DFT results

We ran r2SCAN on Sr2NiGe (R3m, no. 160) and found that its resistivity times mean free path, ρλ (in the basal plane) is 16.64 10⁻¹⁶ Ω m² and its resistivity times mean free path, ρλ (along c) is 89.94 10⁻¹⁶ Ω m².

When InAl2 (R-3m, no. 166) is calculated with PBEsol, the resistivity times mean free path, ρλ (in the basal plane) is 12.04 10⁻¹⁶ Ω m², the resistivity times mean free path, ρλ (along c) is 6.653 10⁻¹⁶ Ω m², the Poisson's ratio (Hill average) is 0.404, the longitudinal speed of sound in a polycrystal is 3.947 km/s, the transverse speed of sound in a polycrystal is 1.582 km/s and the elastic Debye temperature is 188.6 K.

We ran PBEsol on Y3PtZn2 (P-3m1, no. 164) and found that its resistivity times mean free path, ρλ (in the basal plane) is 15.70 10⁻¹⁶ Ω m², its resistivity times mean free path, ρλ (along c) is 22.42 10⁻¹⁶ Ω m², its Poisson's ratio (Hill average) is 0.304, its longitudinal speed of sound in a polycrystal is 4.191 km/s, its transverse speed of sound in a polycrystal is 2.225 km/s and its elastic Debye temperature is 267.2 K.

We ran PBEsol on Ru2PtAl3 (P4/mmm) and found that its resistivity times mean free path, ρλ (in the basal plane) is 9.058 10⁻¹⁶ Ω m², its resistivity times mean free path, ρλ (along c) is 20.42 10⁻¹⁶ Ω m², its Poisson's ratio (Hill average) is 0.290, its longitudinal speed of sound in a polycrystal is 6.005 km/s, its transverse speed of sound in a polycrystal is 3.264 km/s and its elastic Debye temperature is 455.7 K.